DFT results

* Tl8S2TeSe (No. 2): PET-MAD-S 1.6 (machine-learned potential) unit cell volume 395.9 Å³, number of formula units Z 1
* TaPd5 (No. 216): MACE-MPA-0 (machine-learned potential) unit cell volume 391.3 Å³, number of formula units Z 4
* MgBe3Te4 (No. 31): r²SCAN+rVV10 unit cell volume 400.2 Å³, number of formula units Z 2
* Sr2PtAuZn2Si4 (No. 21): GGA-PBEsol unit cell volume 366.7 Å³, number of atoms in the cell 20
* MgIrSn2 (No. 63): GGA-PBEsol unit cell volume 322.6 Å³, number of atoms in the cell 16
* NaCa3SiSb (No. 26): r²SCAN unit cell volume (Z = 2) 341.9 Å³
* face-centered cubic Au: revTPSS unit cell volume 68.03 Å³, number of atoms in the cell 4, volume per atom 17.01 Å³
* W2GeC (P63/mmc): HSE unit cell volume (8 atoms) 105.4 Å³, volume per atom 13.17 Å³
* SrSmO(BO3) (No. 187): r²SCAN unit cell volume 98.70 Å³, number of formula units Z 1, volume per atom 14.10 Å³
* Sn4CdHg3Se8 (R3m): PET-MAD-S 1.6+D3(BJ) (machine-learned potential) unit cell volume (hexagonal axes, 48 atoms) 1428 Å³
* PtCu5 (No. 123): GGA-PBE unit cell volume (6 atoms) 76.12 Å³, volume per atom 12.69 Å³
* Sn4P5N3 (No. 146): GGA-PBEsol unit cell volume (hexagonal axes) 605.5 Å³, number of atoms in the cell 36, volume per atom 16.82 Å³